Computed values

Calculations on monoclinic BiSbSe3 [C2/m] with r2SCAN+D3(BJ) yield an electron effective mass m* of 0.19 m_e.
Calculations on the (111) surface of Sc6Sn2O [Fm-3m] (ending in Sc3Sn over Sc3Sn) with r2SCAN meta-GGA yield a vacuum work function of 3.66 eV.
With vdW-DF2, we obtain for monoclinic GaAl3AsP2Bi [Cm] a Debye temperature from elastic wave velocities of 330.6 K.
Calculations on tetragonal AlIn3Y12 [P4/mmm] with r2SCAN meta-GGA yield an Al atomic magnetic moment μ(Al) of -0.07 Bohr magnetons.
With r2SCAN+rVV10, we obtain for orthorhombic Am2CuFrS4 [Cmcm] a mean net atomic charge of Fr from Bader analysis of 0.79 e, a mean net atomic charge of Cu from Bader analysis of 0.52 e, a mean net atomic charge of Am from Bader analysis of 1.68 e and a mean net atomic charge of S from Bader analysis of -1.17 e.
Calculations on Cl_Te in orthorhombic GaTeCl [Pnnm] with r2SCAN+rVV10 with HSE06 band edges yield a (+1/-1) transition level above the valence band of 1.62 eV and a (+1/-1) transition level below the conduction band of 1.41 eV.
With r2SCAN+rVV10, we obtain for the (100) facet of orthorhombic Mg2NaK3Si2O8 [Pca2_1] a surface formation energy of 1.03 J/m^2.
With r2SCAN meta-GGA, we obtain for monoclinic Pt3La2Si [P2_1/m] an Allen-Dynes logarithmic average frequency ωln calculated with the r2SCAN functional of 8.1 meV, a λL (clean limit, r2SCAN) of 81 nm, a coherence length ξ of the defect-free superconductor calculated with the r2SCAN functional of 152 nm, a Fermi-surface variation of the superconducting energy gap Δ calculated with r2SCAN of 47 % and an electron–phonon coupling constant times mean square phonon energy in r2SCAN of 107 meV².